{"formula": "SnSSe", "sg": "No. 8", "xc": "rVV10", "unit cell volume (24 atoms) [Å³]": 608.0, "volume per atom [Å³]": 25.34}
{"formula": "AlScCs2Te4", "sg": "No. 5", "xc": "AM05", "cell volume V [Å³]": 697.8, "number of formula units Z": 2}
{"formula": "GaAgSc", "sg": "No. 189", "xc": "MACE-MPA-0 (machine-learned potential)", "conventional cell volume [Å³]": 167.6, "number of atoms in the cell": 9, "volume per atom [Å³]": 18.62}
{"formula": "LiBC5", "sg": "No. 38", "xc": "PET-OMAD-S (machine-learned potential)", "volume of the unit cell (Z = 2) [Å³]": 126.6}
{"formula": "SrLiN", "sg": "No. 131", "xc": "PET-OMat-S (machine-learned potential)", "unit cell volume (Z = 2) [Å³]": 110.2}
{"formula": "Ga2O", "sg": "No. 186", "xc": "MACE-MPA-0 (machine-learned potential)", "unit cell volume [Å³]": 106.1, "number of atoms in the cell": 6}
{"formula": "Ba2Zn2SiPb", "sg": "Amm2", "xc": "HISS", "unit cell volume (Z = 2) [Å³]": 360.1}
{"formula": "NiMn5Si6", "sg": "No. 11", "xc": "r2SCAN meta-GGA", "unit cell volume (Z = 2) [Å³]": 306.7}
{"formula": "Cd2Zn3STe4", "sg": "R3m", "xc": "HISS", "volume of the unit cell (hexagonal axes) [Å³]": 870.9, "number of formula units Z": 3}
{"formula": "ZnLi6O4", "sg": "No. 137", "xc": "PET-OMAD-S (machine-learned potential)", "cell volume [Å³]": 195.0, "number of formula units Z": 2, "volume per atom [Å³]": 8.864}
{"formula": "InSbF6", "sg": "C2/m", "xc": "DFT (PBEsol)", "conventional cell volume [Å³]": 288.7, "number of atoms in the cell": 16}
{"formula": "CrP4", "sg": "No. 71", "xc": "DFT (PBEsol)", "unit cell volume [Å³]": 158.9, "number of formula units Z": 2}
{"formula": "SnAg2Te3", "sg": "No. 44", "xc": "r2SCAN meta-GGA", "unit cell volume (12 atoms) [Å³]": 403.2}
{"formula": "Mo6Zr2La", "sg": "No. 164", "xc": "DFT (PBE)", "unit cell volume [Å³]": 345.6, "number of atoms in the cell": 18}
{"formula": "hcp Ru", "sg": "P63/mmc", "xc": "DFT-LDA", "volume of the conventional unit cell [Å³]": 26.18, "number of atoms in the cell": 2}
{"formula": "NiWTi2", "sg": "No. 123", "xc": "PET-OMat-S (machine-learned potential)", "conventional cell volume (Z = 1) [Å³]": 59.50}
{"formula": "L12 Pt3Fe", "sg": "No. 221", "xc": "DFT-LDA", "remark": "not the ground state", "cell volume (4 atoms) [Å³]": 55.86}
{"formula": "AgAlSe2O8", "sg": "C2/m", "xc": "HSE06 hybrid DFT", "conventional cell volume (24 atoms) [Å³]": 332.1}
{"formula": "N2H8NaGaF6", "sg": "No. 225", "xc": "r2SCAN meta-GGA", "unit-cell volume [Å³]": 607.0, "number of formula units Z": 4}
{"formula": "TaTlBa2O6", "sg": "No. 225", "xc": "PBE0", "cell volume [Å³]": 594.4, "number of formula units Z": 4}
{"formula": "BiCuBaSe3", "sg": "No. 11", "xc": "PET-MAD-S 1.6 (machine-learned potential)", "unit-cell volume [Å³]": 340.6, "number of formula units Z": 2}
{"formula": "Lu2C3N6", "sg": "No. 155", "xc": "PET-OMAD-S (machine-learned potential)", "unit-cell volume (hexagonal axes, Z = 3) [Å³]": 486.0}
{"formula": "elpasolite BiNaCs2F6", "xc": "r2SCAN meta-GGA", "conventional cell volume [Å³]": 767.6, "number of formula units Z": 4, "volume per atom [Å³]": 19.19}
{"formula": "Ba3Hf2S7", "sg": "I4/mmm", "xc": "PET-OMat-S (machine-learned potential)", "unit cell volume (Z = 2) [Å³]": 642.0, "volume per atom [Å³]": 26.75}